{"compound": "Cs2TlErBr6", "space_group": "P21/c", "method": "r2SCAN+rVV10", "unit-cell volume [Å³]": 778.4, "number of atoms in the cell": 20}